{"compound": "O8 Ti1 Zr3", "space_group": "I-42m", "method": "DFT-r2SCAN", "unit cell volume [Å³]": 265.9, "number of formula units Z": 2}
{"compound": "Cu2 Fe4 Hf1 Ti5", "space_group": "I4/mmm", "method": "DFT-PBEsol", "unit cell volume (24 atoms) [Å³]": 322.5, "volume per atom [Å³]": 13.44}
{"compound": "Al2 Ga2 P3 Sb1", "space_group": "Cm", "method": "DFT-HSE06", "unit cell volume [Å³]": 358.1, "number of formula units Z": 2, "volume per atom [Å³]": 22.38}
{"compound": "RbTl2Bi3Te6", "space_group": "P-3m1", "method": "r2SCAN+rVV10", "unit cell volume (12 atoms) [Å³]": 430.6}